crystal  symmetry  functional  result
LuAuO2  R-3m  r2SCAN+rVV10  conventional cell volume (hexagonal axes, Z = 3) 185.0 Å³
YBiV2O8  I-4  r2SCAN meta-GGA  conventional cell volume 294.0 Å³; number of formula units Z 2; volume per atom 12.25 Å³